Crystal, Symmetry, Method, Result
Sr2RhF7, "P21/c, #14", r2SCAN, mean vibrational wavenumber of the Sr sublattice 135 cm⁻¹; mean vibrational wavenumber of the Rh sublattice 254 cm⁻¹; mean vibrational wavenumber of the F sublattice 294 cm⁻¹
B2 YIn, Pm-3m, r2SCAN, mean vibrational wavenumber of the Y sublattice 120 cm⁻¹; mean vibrational wavenumber of the In sublattice 93 cm⁻¹